First-principles data

formula, symmetry, theory, remark, result
Ir2RuSi2, "P-3m1, no. 164", r²SCAN, -, volume of the conventional unit cell (5 atoms) 69.95 Å³
Li3FeO4, I-42m, r2SCAN+U, -, volume of the conventional unit cell 166.1 Å³; number of atoms in the cell 16
Sn2Cu3Ag3, "Amm2, no. 38", PBEsol, -, volume of the conventional unit cell 259.1 Å³; number of formula units Z 2; volume per atom 16.19 Å³
Zr3VIn2C2, P3m1, PBEsol, -, volume of the conventional unit cell (8 atoms) 133.5 Å³
SnCr3, "Pm-3n, no. 223", BEEF-vdW, -, volume of the conventional unit cell (Z = 2) 110.4 Å³; volume per atom 13.80 Å³
RhNaKRbH6, "P3m1, no. 156", rev-vdW-DF2, -, volume of the conventional unit cell 168.8 Å³; number of formula units Z 1; volume per atom 16.88 Å³
CGe8Si3, "P3m1, no. 156", r²SCAN, -, volume of the conventional unit cell (12 atoms) 242.3 Å³
CdLiKO2, "P3m1, no. 156", r²SCAN, -, volume of the conventional unit cell (5 atoms) 72.49 Å³
VZr5N6, "P-3m1, no. 164", PET-OMAD-S (machine-learned potential), not the ground state, volume of the conventional unit cell (Z = 1) 134.5 Å³; volume per atom 11.21 Å³
VAgRb2Te2Se2, "Fdd2, no. 43", r2SCAN+rVV10, -, volume of the conventional unit cell 2147 Å³; number of formula units Z 8
ThCaB2N4, "R32, no. 155", r²SCAN, -, "volume of the conventional unit cell (hexagonal axes, Z = 9) 858.2 Å³; volume per atom 11.92 Å³"
Pu2US6, "Immm, no. 71", r²SCAN, -, volume of the conventional unit cell 408.6 Å³; number of formula units Z 2
Zn5MgNi4Sr2, "Cmmm, no. 65", r2SCAN-L, -, volume of the conventional unit cell 410.4 Å³; number of formula units Z 2
In2AuPt, "P-3m1, no. 164", r²SCAN, -, volume of the conventional unit cell (Z = 1) 85.52 Å³
ordered In0.5Ga0.5P0.5Sb0.5, "R3m, no. 160", PBE, -, "volume of the conventional unit cell (hexagonal axes, 12 atoms) 340.9 Å³"
SiS2-type beryllium chloride, -, revTPSS, it relaxed far from the starting structure, volume of the conventional unit cell (Z = 4) 422.6 Å³
AlGaNAs, "R3m, no. 160", MACE-MPA-0 (machine-learned potential), -, volume of the conventional unit cell (hexagonal axes) 201.3 Å³; number of formula units Z 3; volume per atom 16.77 Å³
Ni4Ti3, "R-3, no. 148", r²SCAN, -, "volume of the conventional unit cell (hexagonal axes, 42 atoms) 539.7 Å³"
Ag23AuP8O32, "I-4, no. 82", r2SCANh, -, volume of the conventional unit cell (Z = 2) 1742 Å³; volume per atom 13.61 Å³
CuSrAs, "P4/nmm, no. 129", r²SCAN, -, volume of the conventional unit cell (Z = 2) 131.7 Å³; volume per atom 21.96 Å³
Ge7Sn, "Cm, no. 8", PBE+D3, -, volume of the conventional unit cell 406.3 Å³; number of formula units Z 2
Sn2SiSe6, "Ibam, no. 72", r2SCAN+rVV10, -, volume of the conventional unit cell 1098 Å³; number of formula units Z 4
BiPbO2Cl, "Cmcm, no. 63", PBE+D3, -, volume of the conventional unit cell 391.8 Å³; number of formula units Z 4; volume per atom 19.59 Å³
KZrO3, C2/m, PBEsol, -, volume of the conventional unit cell 285.9 Å³; number of atoms in the cell 20
Ba3GeO, "Pm-3m, no. 221", LAK, -, volume of the conventional unit cell 160.7 Å³; number of formula units Z 1
Mg (magnesium), "Fm-3m, no. 225", PBEsol, -, volume of the conventional unit cell (4 atoms) 90.58 Å³
SnGe3, "P-3m1, no. 164", PBEsol, -, volume of the conventional unit cell 205.4 Å³; number of formula units Z 2
Nb2LiO5, "Pmmn, no. 59", MACE-MPA-0 (machine-learned potential), -, volume of the conventional unit cell (16 atoms) 206.2 Å³
RhLiRb2H6, "P-3m1, no. 164", LDA, -, volume of the conventional unit cell 139.5 Å³; number of atoms in the cell 10
TbInO3 (terbium indate), "P63cm, no. 185", BLYP, -, volume of the conventional unit cell 449.7 Å³; number of formula units Z 6
CsPaCl6, P-31c, r2SCAN+rVV10, -, volume of the conventional unit cell 550.9 Å³; number of atoms in the cell 16
HfZrN2, P-6m2, PBE, -, volume of the conventional unit cell (4 atoms) 47.76 Å³